Simulation summary

crystal & symmetry & functional & absorption of a small sphere in water (400 to 700 nm) [μm²/μm³] & absorption of a small sphere in water (700 to 1350 nm) [μm²/μm³] \\
\hline
SrInGe & Pnma & DFT (r2SCAN) & 12 & 4.8 \\
Ta$_2$Ni$_3$Zn & P6$_3$/mmc & DFT (r2SCAN) & 13 & 3.8 \\
HfTaGa & Fmmm & DFT (r2SCAN) & 14 & 4.9 \\
Mg$_3$Au$_4$Zn$_4$ & Immm & DFT (r2SCAN) & 11 & 2.1 \\
Y$_3$Cu$_2$Zn$_7$ & R$\bar{3}$m & DFT (r2SCAN) & 27 & 3.8 \\
Y$_8$C$_3$NS$_4$ & R$\bar{3}$m & DFT (r2SCAN) & 12 & 5.5 \\
Ca$_3$Pd$_3$In & Cmcm & DFT (r2SCAN) & 34 & 5.6 \\
ordered RhSb$_{0.5}$As$_{0.5}$ & Pmn2$_1$ & DFT (r2SCAN) & 13 & 4.8 \\
Mg$_2$MoGa$_3$ & Cmcm & DFT (r2SCAN) & 10 & 5.2 \\
Ag$_2$GaSn & P2$_1$/m & DFT (r2SCAN) & 12 & 2.4 \\
Hf$_2$Co$_3$Ga & P6$_3$/mmc & DFT (r2SCAN) & 12 & 3.7 \\
Mo$_2$SiP & Imm2 & DFT (r2SCAN) & 10 & 5.6 \\
Ba$_2$Pt$_4$InAs$_3$ & P$\bar{4}$m2 & DFT (r2SCAN) & 23 & 7.4 \\
InHfTe2 & P-3m1 & r2SCAN+rVV10 & 17 & 6.8 \\
NbNi$_4$Zn$_5$ & P4/mmm & DFT (r2SCAN) & 20 & 4.9 \\
CrNi3 & I4/mmm & DFT (r2SCAN) & 9.7 & 3.7 \\